First-principles data

## Y$_4$GeBiSe$_2$ in P2/m, monoclinic
r²SCAN+rVV10 results
modulus of elasticity in shear: 46.0 GPa
Young modulus: 114 GPa
Poisson ratio: 0.24
density: 6.32 g cm⁻³
K: 71.8 GPa
universal anisotropy factor A$_U$: 0.68

## pentastrontium chloride tris(phosphate) in P6$_3$/m, hexagonal
DFT-r2SCAN results
modulus of elasticity in shear: 42.1 GPa
Young modulus: 107 GPa
Poisson ratio: 0.27
density: 4.13 g cm⁻³
K: 74.4 GPa
universal anisotropy factor A$_U$: 0.08

## Cu$_2$FeInSe$_4$ in I-42m, tetragonal
DFT-r2SCAN results
modulus of elasticity in shear: 22.2 GPa
Young modulus: 59.9 GPa
Poisson ratio: 0.35
density: 5.57 g cm⁻³
K: 66.5 GPa
universal anisotropy factor A$_U$: 0.75

## Cu13Ta3Nb9O36 in P1
DFT-r2SCAN results
modulus of elasticity in shear: 29 GPa
Young modulus: 77 GPa